LaNi2In (Amm2) by MS-PBEl (remark: doubtful: it includes the strain energy of another functional's geometry) => energy relative to the Pmma structure 100.1 meV/atom